First-principles data

Hf4InGaN2 (P-6m2), As substituting for N, 1 in 8; DFT-r2SCAN; density of states within about 0.4 eV of the Fermi level 0.324 states/eV per atom
HfMoSi (hafnium molybdenum silicide) (Pnma, #62); DFT-r2SCAN; quadrupole coupling size (Mo) 3.39 MHz; highest NQR line (Mo) 0.902 MHz; field gradient Vzz (Si) -1.72 ×10²¹ V/m²; field gradient's asymmetry (Si) 0.10
La3Ga5ZrO14 (P321), holes; HSE06 with spin–orbit coupling; Seebeck coefficient at 900 K (doping 1e+18 per cm³) 829 μV/K; Seebeck coefficient at 900 K (doping 1e+19 per cm³) 630 μV/K; Seebeck coefficient at 900 K (doping 1e+20 per cm³) 432 μV/K; Seebeck coefficient at 900 K (doping 1e+21 per cm³) 233 μV/K
altaite (lead telluride), tellurium vacancy defect, growth conditions giving the lowest defect formation energy; r2SCAN+rVV10 with HSE06 band edges (remark: further charges may be stable); formation energy with Fermi level at valence band top (charge +2) -0.05 eV; formation energy with Fermi level at valence band top (charge +1) 0.78 eV; formation energy with Fermi level at valence band top (charge 0) 1.50 eV